Simulation summary

Compound; Space group; Theory; Volume of the unit cell (Z = 4) [Å³]
BaBrH₃Sr; No. 12; PBEsol; 456.0